Computed values

DFT-PBEsol gives NaHgN3O6 [R3] a formation energy per atom of -0.54 eV/atom.
DFT-r2SCAN predicts that ScAl3O6 [Cm] has a formation energy per atom of -3.39 eV/atom.
r²SCAN+rVV10 gives RaSr3Br8 [I4/mmm] a formation energy per atom of -2.42 eV/atom.
r²SCAN+SOC gives Ag2HgGeSe3Te [Cm] (remark: doubtful: it includes the strain energy of another functional's geometry) a formation energy per atom of -0.22 eV/atom.
DFT-r2SCAN gives Y6Al3O [Cmc21] a formation energy per atom of -0.86 eV/atom.
r²SCAN+rVV10 predicts that RbNa2In3Br6 [C2/m] has a formation energy per atom of -1.25 eV/atom.
DFT-r2SCAN predicts that Ca2Cu5N3 [Pmm2] has a formation energy per atom of -0.35 eV/atom.
DFT-r2SCAN gives Sr2Mg2Pd [C2/c] a formation energy per atom of -0.28 eV/atom.
r²SCAN+rVV10 predicts that tetragonal barium tetrafluorostannate has a formation energy per atom of -3.39 eV/atom.
DFT-r2SCAN gives Ca3Ge2N2 [P21/m] a formation energy per atom of -0.89 eV/atom.
DFT-r2SCAN predicts that Al2C [R-3] has a formation energy per atom of -0.12 eV/atom.
r²SCAN+D3(BJ) gives C12H12F4CuN2 [P-1] a formation energy per atom of -0.43 eV/atom.
r²SCAN+U gives SrV(AsO4)2 [C2/m] a formation energy per atom of -2.12 eV/atom.
MACE-MPA-0 (machine-learned potential) gives calcium ruthenium trioxide (CaRuO3) [P6322] a formation energy per atom of -1.95 eV/atom.
rVV10 gives Sb3S2 [I4/mmm] a formation energy per atom of 0.07 eV/atom.
r²SCAN, corrected for spin-orbit coupling predicts that La4FeSb2S10 [Pbcm] has a formation energy per atom of -1.64 eV/atom.